DFT results

CaRu2P2 (space group I4/mmm)
functional: a calculation of the electrons' pair interaction (RPA screening on LDA's bands, with Morel-Anderson retardation)
effective Coulomb repulsion μ* at a phonon energy scale of 25 meV: 0.07